Q: What does DFT (r2SCAN) give for TiYSiH (P4/nmm)?
A: The volume is 15.8 Å³ per atom.

Q: What does DFT (r2SCAN) give for A15 PdTi₃?
A: The mean interband ε2 from 800 to 2500 nm is 60.

Q: What does DFT (PBEsol) give for PtTiZr₂Si₄ (Pm)?
A: The lowest optical phonon at the zone centre (negative if imaginary) is 79.21 cm⁻¹.

Task: estimate the DFT (PBEsol) result for GaRh₃CaGe (P6̄m2).
Answer: lowest optical phonon at the zone centre (negative if imaginary) 62.43 cm⁻¹

Q: What does DFT (r2SCAN) give for AlLi₅S₄ (Pmmn)?
A: The volume is 17.9 Å³ per atom.

Q: What does DFT (r2SCAN) give for Ag2HPO4 (P3112)?
A: The refractive indices for light polarised (across c) is 1.868 and the refractive indices for light polarised (along c) is 1.876.
Measurements on Ag2HPO4 (phase not stated) find a refractive index of 1.8036 (at 589 nm, in the basal plane, 298 K) and a refractive index of 1.7983 (single crystal, at 589 nm, along c, hexagonal, relative to air).

Task: estimate the r²SCAN+D3 result for As₀.₃₅Sb₀.₁₄Se₀.₅₁ glass (remark: a learned potential made the glass).
Answer: formation energy -0.058 eV/atom

Q: What does DFT (r2SCAN) give for lithium superoxide (LiO₂) (P2₁/c) (remark: has imaginary modes; without LO-TO splitting)?
A: The highest zone-center phonon is 1246 cm⁻¹.

Q: What does r²SCAN with HSE06 band edges give for an aluminum-on-tin substitution in SnBi₁₂O₂₀ (I23) (growth conditions most conducive to defect formation) (remark: further charges may be stable)?
A: The formation energy with Fermi level at valence band top (charge -1) is 1.52 eV.

Q: What does DFT (PBEsol) give for NiNb₃ (Pm3̄n) (remark: without LO-TO splitting)?
A: The highest zone-center phonon is 276 cm⁻¹.

Q: What does DFT (r2SCAN) give for SnPb₃S₄ (P4/mmm) (remark: doubtful: the gap is so narrow that the bands may be crossed or inverted)?
A: The computed band gap is 0.09 eV.

Q: What does r²SCAN+rVV10 shifted to the HSE06 gap give for C₂₀H₁₇NO₈S₂ (P1)?
A: The refractive index at long wavelengths is 1.75, the electronic permittivity is 3.05, the refractive index at 589 nm is 1.79, the birefringence at long wavelengths is 0.308, the birefringence at 589 nm is 0.351 and the Abbe number is 21.

Q: What does hybrid DFT (HSE06) give for ZrBa₂O₂Se₂ (I4/mmm) (in the unit cell of Sr₂ZrO₂Se₂)?
A: The elastic constant C33 is 140.3 GPa, the elastic constant C44 is 26.94 GPa, the Poisson's ratio (Hill average) is 0.284, the longitudinal speed of sound in a polycrystal is 5.185 km/s, the transverse speed of sound in a polycrystal is 2.849 km/s and the elastic Debye temperature is 345.4 K.

Task: estimate the DFT (r2SCAN) result for Al₅Ga₈Zn (I4̄).
Answer: formation energy 0.12 eV per atom

Task: estimate the r²SCAN shifted to the HSE06 gap result for Na₄Ge₂S₅ (P1̄).
Answer: refractive index at 589 nm (nearly perpendicular to the ac plane) 2.18, refractive index at 589 nm (at 9° from a) 2.27 and refractive index at 589 nm (at 12° from c) 2.29

Q: What does DFT (PBEsol) give for Sn₂CaTe₃ (P3̄m1)?
A: The lowest optical phonon at the zone centre (negative if imaginary) is 54.10 cm⁻¹.

Q: What does rVV10 give for TaRbSI₄ (C2) (in the unit cell of RbTaSBr₄)?
A: The lowest optical phonon at the zone centre (negative if imaginary) is 50.82 cm⁻¹.

Q: What does hybrid DFT (HSE06) give for Zn₃AuSr(100) surface (I4mm) (4.3 Å thick layer) (remark: doubtful)?
A: The work function is 3.09 eV.

Q: What does r²SCAN+U give for SrMn4O8 (C2/m) (at 600 K)?
A: The median free path (heat carriers) is 7.3 nm, the median speed (heat carriers) is 3.9 km/s and the median lifetime (heat carriers) is 1.9 ps.

Q: What does DFT (r2SCAN) give for CaSc5Pd6 (Cmmm)?
A: The wavelength (dip in reflectance) is 400 nm and the reflectance (dip in reflectance) is 23 %.

Q: What does r²SCAN+rVV10 give for GaBa₃S₄Cl (Pnma) (remark: without LO-TO splitting)?
A: The highest zone-center phonon is 395 cm⁻¹.

Q: What does r²SCAN+rVV10 give for Tl₂PbCaSe₂Br₂ (R3m) (shear strain of +3.6% between the [0001] and [112̄0] directions)?
A: The hole mass (harmonic mean over directions) is 0.396 m_e, the energy relative to the unstrained cell is 1.762 meV/atom and the shear stress is 0.487 GPa.

Task: estimate the PET-OMAD-S (machine-learned potential) result for caesium silver indium chloride double perovskite.
Answer: lowest optical phonon at the zone centre (negative if imaginary) 37.48 cm⁻¹

Q: What does DFT (r2SCAN) give for GaIr₄Zr₂Si₃ (P4̄m2)?
A: The resistivity times mean free path along worst axis is 35.3 ×10⁻¹⁶ Ω m².